Calculated properties

Within GGA-PBEsol, Cu₄SrBaO₄ (space group I4̄m2, No. 119) is found to have a unit cell volume of 305.0 Å³, a number of formula units Z of 2 and a volume per atom of 15.25 Å³. Within HSE, AgCuCdSnS4 (space group I-4) is found to have a unit cell volume (16 atoms) of 368.8 Å³. Ho2S3 (space group Immm) was studied in r²SCAN+rVV10, where its volume of the unit cell (10 atoms) equals 253.3 Å³. LiFe₅ (space group P4/mmm, No. 123) was studied in r²SCAN, where its cell volume V equals 74.71 Å³ and its number of formula units Z equals 1. BaMgPdAg (space group R3m) was studied in r²SCAN, where its volume of the conventional unit cell (hexagonal axes) equals 321.5 Å³ and its number of formula units Z equals 3. Within r²SCAN+U, Fe₇O₉F₃ (space group P1, No. 1) is found to have a cell volume of 206.7 Å³, a number of atoms in the cell of 19 and a volume per atom of 10.88 Å³. Within r²SCAN, OsReNdB₂ (space group F222, No. 22) is found to have a unit cell volume of 610.4 Å³ and a number of atoms in the cell of 40. Within GGA-PBEsol, delafossite RhCuO₂ (space group R3̄m, No. 166) is found to have a cell volume V (hexagonal axes) of 138.2 Å³ and a number of formula units Z of 3. Within r²SCAN, Ba₂NaKB₁₂Se₂ (space group C222₁, No. 20) is found to have a conventional cell volume of 1082 Å³ and a number of formula units Z of 4. Ta₂ZnO₅ (space group Cmcm, No. 63) was studied in r²SCAN, where its unit cell volume (32 atoms) equals 402.6 Å³. SrTlFCl₂ (space group P2₁/m, No. 11) was studied in rev-vdW-DF2, where its unit cell volume (10 atoms) equals 284.9 Å³. Within r²SCAN, Ge3As4 (space group P-43m) is found to have a unit-cell volume of 163.0 Å³, a number of formula units Z of 1 and a volume per atom of 23.29 Å³. face-centered cubic Rh was studied in GGA-PBEsol, where its unit cell volume (4 atoms) equals 54.14 Å³. AlNdGe (space group I4₁md, No. 109) was studied in optB88-vdW, where its unit cell volume (12 atoms) equals 268.3 Å³. Within r²SCAN+rVV10, Sc₂YSb₃ (space group I4/mmm, No. 139) is found to have a volume of the unit cell (12 atoms) of 320.4 Å³. Within SevenNet-0 (machine-learned potential), Pd₂CoTi₃Ge₃ (space group Amm2, No. 38) is found to have a volume of the conventional unit cell (18 atoms) of 273.1 Å³ and a volume per atom of 15.17 Å³.